MnVOF5 [P31]
functional: PBE+U
unit cell volume: 356.2 Å³
number of atoms in the cell: 24

discandium carbide (Sc2C) [R-3m]
functional: r2SCAN+rVV10
unit cell volume (hexagonal axes): 158.2 Å³
number of formula units Z: 3
volume per atom: 17.58 Å³

lithium orthotitanate (Li4TiO4) [Cmcm]
functional: MACE-MPA-0 (machine-learned potential)
unit-cell volume (36 atoms): 373.7 Å³

cesium hexafluoroaluminate (Cs3AlF6) [Fm-3m]
functional: SevenNet-l3i5+D3(BJ) (machine-learned potential)
unit cell volume: 814.0 Å³
number of atoms in the cell: 40
volume per atom: 20.35 Å³

Y3GaO6 (yttrium gallium oxide) [Cmc21]
functional: DFT-r2SCAN
conventional cell volume: 530.4 Å³
number of formula units Z: 4
volume per atom: 13.26 Å³

La6CN2 [P-1]
functional: DFT-PBEsol
unit cell volume: 230.8 Å³
number of atoms in the cell: 9

Ni-Cu compound NiCu7 [Fm-3m]
functional: DFT-r2SCAN
unit cell volume: 361.9 Å³
number of atoms in the cell: 32

Rh-Cu-Al compound Rh2CuAl3 [Cmmm]
functional: DFT-PBEsol
unit cell volume (Z = 2): 157.4 Å³

TaTi2C3 (tantalum titanium carbide) [P4/nmm]
functional: DFT-PBEsol
cell volume V: 123.6 Å³
number of atoms in the cell: 12
volume per atom: 10.30 Å³

Nb-Tc-Be compound Nb2TcBe [Fm-3m]
functional: DFT-r2SCAN
cell volume: 241.8 Å³
number of formula units Z: 4

Sr2AlO4 (strontium aluminum oxide) [I4/mmm]
functional: DFT-r2SCAN
unit-cell volume: 180.0 Å³
number of atoms in the cell: 14
volume per atom: 12.86 Å³

Ba-Zn-Al compound BaZn2Al2 [P4/mmm]
functional: optPBE-vdW
cell volume V: 114.5 Å³
number of atoms in the cell: 5